Calculated properties

According to r²SCAN with HSE06 band edges, the Vac_B defect in monoclinic BO8PPb4 in P21/c has a (2+/+) thermodynamic transition level above the valence band edge of 0.90 eV, a (2+/+) thermodynamic transition level below the conduction band edge of 3.01 eV, a (+/−) thermodynamic transition level above the valence band edge of 1.39 eV, a (+/−) thermodynamic transition level below the conduction band edge of 2.52 eV, a (−/3−) thermodynamic transition level above the valence band edge of 1.43 eV and a (−/3−) thermodynamic transition level below the conduction band edge of 2.49 eV.